First-principles data

Formula & Symmetry & System & Functional & Result \\
\hline
tetragonal potassium aluminum selenide KAlSe$_2$ & I4/mcm & biaxial ε$_∥$ = -2.4%, (001) plane & DFT (r2SCAN) & median photon energy of the optical transitions 6.646 eV; strain energy per atom 6.189 meV atom⁻¹; ⟨σ$_∥$⟩ (tension positive) -1.605 GPa \\
tetragonal CsGeBr$_3$ (cesium germanium bromide) & P4/mmm & - & DFT (r2SCAN) & median photon energy of the optical transitions 3.516 eV \\
monoclinic Al$_2$Br$_2$SSe & Pm & - & evGW0@r²SCAN & median photon energy of the optical transitions 9.516 eV \\
double perovskite barium magnesium tungstate & Fm-3m & - & DFT (r2SCAN) & median photon energy of the optical transitions 8.999 eV \\